Simulation summary

## Ag5Ni2F12 (C2/m)
r²SCAN+U results
elastic constant (C46): 1.7 GPa

## AgAuCs4Sb2 (C2/m)
r²SCAN+rVV10 results
mean Bader basin volume (Cs): 40.4 Å³
mean Bader basin volume (Ag): 32.5 Å³
mean Bader basin volume (Au): 36.6 Å³
mean Bader basin volume (Sb): 46.9 Å³

## monoclinic silver dimolybdate (P21/c)
DFT-r2SCAN results
formation energy: -1.6 eV/atom

## BrCl4FePb (P-1)
r²SCAN+U+rVV10 results
mean Bader basin volume (Pb): 24.9 Å³
mean Bader basin volume (Fe): 11.2 Å³
mean Bader basin volume (Br): 39.1 Å³
mean Bader basin volume (Cl): 32.0 Å³

## Br8Mn2Pt (C2/m)
r²SCAN+U+rVV10 results
sizes of spin moments (with spin-orbit coupling, Mn): 4.38 μB

## Ge8Te7Se (R3m), Ge vacancy, site 9b at 0.16 0.84 0.83
DFT-HSE06 results
transition level above valence band (0/-1): 0.00 eV
transition level below conduction band (0/-1): 0.62 eV
transition level above valence band (-1/-2): 0.00 eV
transition level below conduction band (-1/-2): 0.62 eV

## BiCr2FeO8 (C2/m)
r²SCAN+U results
energy above hull: 118 meV/atom
density: 6.34 g/cm³
formation energy with spin-orbit coupling: -1.579 eV/atom

## CaCl12Cs4Sn3 (Im-3m)
r²SCAN shifted to the HSE06 gap with spin–orbit coupling results
refractive index at long wavelengths: 2.00
electronic permittivity: 3.99
refractive index at 589 nm: 2.25
onset of direct absorption at 1 per μm: 2.19 eV
calculated onset above band gap: 0.11 eV
onset of direct absorption at 10 per μm: 2.78 eV

## CuO8V3 (Cm)
DFT-r2SCAN results
calculated band gap: 0.0 eV

## Cs2TcI5Br (I4mm)
r²SCAN+rVV10 results
electron effective mass: 1.80 m_e

## CdInSbTe (R3m), Y_Cd center, under the most favorable growth conditions for the defect
r²SCAN+rVV10 with HSE06 band edges results
formation energy with Fermi level in mid gap: 1.18 eV

## boron monoselenide (R-3m)
DFT-HSE06 results
calculated least direct gap: 3.94 eV
calculated band gap with spin-orbit coupling: 2.63 eV

## AgZnIn (P4/nmm)
DFT-r2SCAN results
electrons per atom (filled shells, Ag 4d): 9.8
band centre from the Fermi level (filled shells, Ag 4d): -5.51 eV
electrons per atom (filled shells, Zn 3d): 10
band centre from the Fermi level (filled shells, Zn 3d): -7.67 eV
electrons per atom (filled shells, In 5s): 1.4
band centre from the Fermi level (filled shells, In 5s): -4.97 eV

## Sc2MnIr3Si4 (P-4m2)
DFT-r2SCAN results
largest spin moment within a sphere: 3.17 μB

## ordered Sc0.25Al0.75N (Cm), electrons as charge carriers
HSE06 with spin–orbit coupling results
Seebeck coefficient at 600 K (doping 1e+18 per cm³): -448 μV/K
Seebeck coefficient at 600 K (doping 1e+19 per cm³): -256 μV/K
Seebeck coefficient at 600 K (doping 1e+20 per cm³): -124 μV/K
Seebeck coefficient at 600 K (doping 1e+21 per cm³): -103 μV/K

## LaMn2SnBi5 (P4/nmm)
r²SCAN+rVV10 results
largest atomic moment: 4.19 μB
magnetisation: 0.00 T
size of the spin polarisation at Fermi level: 0.00 %
lead of parallel spins over the best other order: -7 meV per magnetic atom